Computed values

| formula | symmetry | theory | remark | result |
|---|---|---|---|---|
| NbNi2Sn | Fm-3m, cubic | CHGNet 0.3.0 (machine-learned potential) | - | cell volume V 237.7 Å³; number of formula units Z 4 |
| Cr2Si | I4/mmm, tetragonal | revTPSS | - | cell volume V 67.50 Å³; number of atoms in the cell 6 |
| BaHgS2 | R-3m | PBEsol | - | cell volume V (hexagonal axes) 454.1 Å³; number of atoms in the cell 12 |
| In2GaAlSb4 | Amm2, orthorhombic | PBEsol | - | cell volume V 506.3 Å³; number of formula units Z 2; volume per atom 31.64 Å³ |
| Ti3RuNiCu | P4mm, tetragonal | r²SCAN | - | cell volume V (6 atoms) 84.08 Å³ |
| AgCoPtO4 | Imma, orthorhombic | r²SCAN | - | cell volume V 319.2 Å³; number of atoms in the cell 28 |
| HfZrCTe | P-6m2, hexagonal | PET-OMAD-S (machine-learned potential) | - | cell volume V (8 atoms) 139.2 Å³ |
| Mg3PtAu | Fmmm, orthorhombic | r²SCAN | - | cell volume V (40 atoms) 738.4 Å³; volume per atom 18.46 Å³ |
| Hg2AsI2 | P-1, triclinic | PET-OMat-S+D3(BJ) (machine-learned potential) | - | cell volume V 331.2 Å³; number of formula units Z 2; volume per atom 33.12 Å³ |
| CaZn11 | I4_1/amd, tetragonal | r²SCAN | - | cell volume V 743.5 Å³; number of atoms in the cell 48 |
| CdSnO2 | P4mm, tetragonal | PBE+D3(BJ) | - | cell volume V (Z = 1) 68.11 Å³ |
| SnTe | Fmmm | rVV10 | doubtful: it relaxed to a cell whose proportions differ from the given one's by over 8% | cell volume V 554.4 Å³; number of atoms in the cell 16 |
| Y3Ta2N5O2 | I4/mmm, tetragonal | PET-OMAD-S (machine-learned potential) | - | cell volume V (Z = 2) 314.3 Å³ |
| BiSbTe3 | R-3m | rev-vdW-DF2 | - | cell volume V (hexagonal axes) 1014 Å³; number of atoms in the cell 30 |
| CuNiCrO4 | Imma, orthorhombic | r²SCAN+U | - | cell volume V (28 atoms) 279.7 Å³ |
| Ir4NiPd4 | Imm2, orthorhombic | r²SCAN | - | cell volume V 253.4 Å³; number of formula units Z 2 |
| Mg2SiS4 | I-42m, tetragonal | r²SCAN | - | cell volume V (Z = 2) 327.9 Å³; volume per atom 23.42 Å³ |
| SrHgTi2O6 | Pmc2_1, orthorhombic | r²SCAN | - | cell volume V (Z = 2) 237.4 Å³; volume per atom 11.87 Å³ |
| Ho2SbO2 | I4/mmm, tetragonal | r²SCAN | - | cell volume V 191.7 Å³; number of formula units Z 2; volume per atom 19.17 Å³ |
| PbAu2(CN)4 | P4/mmm, tetragonal | r²SCAN | - | cell volume V 196.4 Å³; number of formula units Z 1 |
| LiBiO2 | Pnma, orthorhombic | r²SCAN+D4 | - | cell volume V (Z = 4) 224.2 Å³ |
| GaGe11 | Cm, monoclinic | PET-MAD-S 1.6 (machine-learned potential) | doubtful: it relaxed to a cell whose proportions differ from the given one's by over 8% | cell volume V 451.7 Å³; number of formula units Z 2 |
| Cs2SrH4 | I4/mmm | PET-MAD-S 1.6+D3(BJ) (machine-learned potential) | - | cell volume V 359.6 Å³; number of formula units Z 2; volume per atom 25.69 Å³ |
| Li2TiVN3 | R3m | r²SCAN | - | cell volume V (hexagonal axes, Z = 3) 183.5 Å³; volume per atom 8.740 Å³ |
| Ba5In3HfTa3O18 | P2_1/m, monoclinic | r²SCAN | - | cell volume V (Z = 2) 853.2 Å³ |
| AlPO4 (aluminium phosphate) | I-4, tetragonal | PET-OMAD-S (machine-learned potential) | - | cell volume V 189.4 Å³; number of formula units Z 2 |
| MgYSc2O | P4/mmm, tetragonal | MACE-MPA-0 (machine-learned potential) | - | cell volume V (Z = 1) 99.55 Å³ |
| K4NiBi2 | C222_1, orthorhombic | PBE | - | cell volume V 1109 Å³; number of formula units Z 4 |
| K2Hf3O6(O2) | Pmmn, orthorhombic | r²SCAN0 | - | cell volume V (52 atoms) 898.0 Å³ |
| Re8OsPt | P-3m1, trigonal | r²SCAN | - | cell volume V (Z = 4) 584.8 Å³; volume per atom 14.62 Å³ |
| NaZnAl2N3 | P2_1/c, monoclinic | r²SCAN | - | cell volume V 644.0 Å³; number of atoms in the cell 56 |
| B1 hafnium monocarbide | - | AM05 | - | cell volume V 97.76 Å³; number of atoms in the cell 8; volume per atom 12.22 Å³ |